PBE gives intermetallic ZrCrTl (#194) a conventional cell volume of 121.6 Å³, a number of atoms in the cell of 6 and a volume per atom of 20.26 Å³.
r2SCAN gives intermetallic AuZn (#227) a conventional cell volume (Z = 8) of 257.9 Å³.
PBEsol predicts that Ge9Si (#44) has a conventional cell volume of 453.0 Å³, a number of formula units Z of 2 and a volume per atom of 22.65 Å³.
r²SCAN+rVV10 gives C26H22CuN8O12 (P-1) a conventional cell volume (69 atoms) of 662.4 Å³ and a volume per atom of 9.600 Å³.